Calculated properties

Task: estimate the r2SCAN with spin–orbit coupling result for Fe₂Pd₈As (C2/m).
Answer: μ_orb of Fe (spins ∥ [0.15 0 1]) 0.050 Bohr magnetons

Q: What does r2SCAN with spin–orbit coupling give for NiVSe₄ (Cm)?
A: The m_orb(V) for M ∥ b is -0.029 Bohr magnetons.

Q: What does r2SCAN with spin–orbit coupling give for V₄CoAuC₂ (P6̄m2)?
A: The local orbital moment on Co for spin quantisation along the a axis is 0.064 Bohr magnetons and the Co orbital moment for magnetization along [120] is 0.064 Bohr magnetons.

Task: estimate the r2SCAN with spin–orbit coupling result for V₂FePt₂ (C2/m).
Answer: m_orb(V) for M ∥ b 0.012 Bohr magnetons

Q: What does r2SCAN with spin–orbit coupling give for TlMn(BO₃)₂ (P1̄)?
A: The μ_orb of Mn (spins ∥ [−0.58 1 −0.50]) is -0.025 Bohr magnetons.

Task: estimate the r2SCAN with spin–orbit coupling result for FeNiRh₂ (I4/mmm).
Answer: Ni orbital moment for magnetization along [110] 0.056 Bohr magnetons and orbital moment per Ni atom (M ∥ c) 0.065 Bohr magnetons

Q: What does r2SCAN with spin–orbit coupling give for TiV₂Ir₅ (Pbam)?
A: The local orbital moment on Ti for spin quantisation along the a axis is 0.005 Bohr magnetons, the local orbital moment on V for spin quantisation along the a axis is 0.004 Bohr magnetons, the m_orb(Ti) for M ∥ b is 0.005 Bohr magnetons and the m_orb(V) for M ∥ b is 0.010 Bohr magnetons.

Q: What does r2SCAN with spin–orbit coupling give for VNiRh2 (P4/mmm)?
A: The orbital moment per V atom (M ∥ c) is -0.006 Bohr magnetons, the orbital moment per Ni atom (M ∥ c) is 0.032 Bohr magnetons and the local orbital moment on V for spin quantisation along the a axis is -0.011 Bohr magnetons.

Q: What does r2SCAN with spin–orbit coupling give for Ti₂MnSi₂ (Immm)?
A: The m_orb(Ti) for M ∥ b is -0.004 Bohr magnetons and the orbital moment per Ti atom (M ∥ c) is 0.001 Bohr magnetons.

Task: estimate the r2SCAN with spin–orbit coupling result for VCrP2 (P-3m1).
Answer: V orbital moment for magnetization along [1 2 3̄] -0.017 Bohr magnetons and local orbital moment on V for spin quantisation along the a axis -0.010 Bohr magnetons

Task: estimate the r2SCAN with spin–orbit coupling result for NaTiSe₂ (R3̄m).
Answer: orbital moment per Ti atom (M ∥ c) -0.019 Bohr magnetons, local orbital moment on Ti for spin quantisation along the a axis -0.020 Bohr magnetons and local orbital moment on Se for spin quantisation along the a axis 0.002 Bohr magnetons

Task: estimate the r2SCAN with spin–orbit coupling result for BaScCo₄P₄ (P4/mmm).
Answer: orbital moment per Sc atom (M ∥ c) 0.003 Bohr magnetons